| Compound | Space group | System | Method | Remark | Result |
|---|---|---|---|---|---|
| ZnTeO4 | C2/c | at 300 K | r2SCAN | - | median group speed of heat-carrying modes in the direction of poorest heat conduction 1.9 km/s; median lifetime of heat-carrying phonons along the direction of lowest thermal conductivity 11 ps |
| gallium niobium oxide GaNb3O9 | Pmc2_1, no. 26 | (210) surface | r2SCAN | - | surface IP 7.4 eV |
| calcium zirconium oxide Ca2ZrO4 | Pbam, no. 55 | - | r²SCAN+SOC | - | SOC-induced valence-band spin splitting 0.00 meV; valence-band spin-splitting coefficient α 0.00 eV Å; magnitude of the conduction-band spin splitting 0.00 meV; CB spin-splitting coefficient α 0.00 eV Å |
| Cr4Si4O13 | P-1, no. 2 | - | r²SCAN+U | - | electron occupation of the 3d subshell per chromium atom 4.2; VBM-referenced center of mass of the occupied Cr 3d partial DOS -2.61 eV; electron occupation of the 3p subshell per silicon atom 0.9; VBM-referenced center of mass of the occupied Si 3p partial DOS -6.79 eV; electron occupation of the 2p subshell per oxygen atom 5.1; VBM-referenced center of mass of the occupied O 2p partial DOS -5.16 eV |
| potassium cobalt fluoride KCoF6 | R-3m, no. 166 | - | r²SCAN+U | - | electron occupation of the 3p subshell per potassium atom 6.0; VBM-referenced center of mass of the occupied K 3p partial DOS -8.86 eV; electron occupation of the 3d subshell per cobalt atom 6.5; VBM-referenced center of mass of the occupied Co 3d partial DOS -4.69 eV; electron occupation of the 2p subshell per fluorine atom 5.5; VBM-referenced center of mass of the occupied F 2p partial DOS -1.72 eV |
| barium titanium antimonide Ba4TiSb4 | P4_2/nmc, no. 137 | Cr_Ti center | r²SCAN+rVV10 with HSE06 band edges | further charges may be stable | zero-phonon transition energy for hole capture by the q = -1 defect 0.61 eV; E_rel (h⁺ capture at q = -1) 0.20 eV; ⟨ħω⟩ (h⁺ capture, initial q = -1) 15 meV; lower bound on the Huang–Rhys factor S for hole capture in charge state -1 13.6; classical activation energy for non-radiative capture of a hole by the defect with charge -1 0.21 eV; peak photon energy emitted if hole capture by the -1 charge state is radiative 0.41 eV |
| C10H12O8 | P-1, no. 2 | under 4.5 GPa | DSH | - | computed Eg^dir 6.704 eV |
| NbRu3Co2Al4 | P4mm | (110) surface, 8.5 Å film | PBEsol | - | γ_surf 2.3 J/m2 |